formula & space group & method & result \\
\hline
TaWCN & P3m1 & GGA-PBEsol & volume of the conventional unit cell (4 atoms) 42.03 Å³ \\
Ca3Ag2Sn & P-3m1 & r2SCAN meta-GGA & volume of the conventional unit cell 311.8 Å³; number of atoms in the cell 12 \\
WRu$_5$Si$_4$ & P4/mmm & BEEF-vdW & volume of the conventional unit cell (Z = 1) 131.2 Å³ \\
Y$_3$RhGa$_3$Si$_2$ & P$\bar{6}$2m & HSEsol & volume of the conventional unit cell (Z = 1) 166.7 Å³ \\
TiMoC$_2$ & R$\bar{3}$m & GGA-PBE & volume of the conventional unit cell (hexagonal axes) 122.6 Å³; number of atoms in the cell 12; volume per atom 10.22 Å³ \\
Na2US3 & C2/m & r2SCAN meta-GGA & volume of the conventional unit cell (24 atoms) 556.1 Å³ \\
Pb2SnMgTeS3 & P-1 & PET-OMAD-S (machine-learned potential) & volume of the conventional unit cell (16 atoms) 402.3 Å³ \\
CsNiS2 & R-3m & HISS & volume of the conventional unit cell (hexagonal axes, 12 atoms) 267.1 Å³ \\
La6AlSi2 & Immm & r2SCAN meta-GGA & volume of the conventional unit cell 1107 Å³; number of atoms in the cell 36 \\
L12 Pt$_3$Sn & Pm$\bar{3}$m & revTPSS & volume of the conventional unit cell (Z = 1) 64.05 Å³ \\
NbAs2 & C2/m & DFT-LDA & volume of the conventional unit cell (12 atoms) 208.2 Å³ \\
HgZnSe$_2$ & R3m & HSE06 hybrid DFT & volume of the conventional unit cell (hexagonal axes) 314.9 Å³; number of formula units Z 3 \\
Sc$_3$InB$_4$Sb$_2$ & P$\bar{3}$m1 & r2SCAN meta-GGA & volume of the conventional unit cell 163.1 Å³; number of formula units Z 1 \\
galena (PbS) & Fm-3m & r2SCAN+rVV10 & volume of the conventional unit cell (8 atoms) 210.1 Å³ \\
PtSi$_5$C$_5$Sn & P3m1 & GGA-PBEsol & volume of the conventional unit cell 148.1 Å³; number of atoms in the cell 12 \\
HfPtSi & Pnma & PET-OMAD-S (machine-learned potential) & volume of the conventional unit cell 189.4 Å³; number of atoms in the cell 12 \\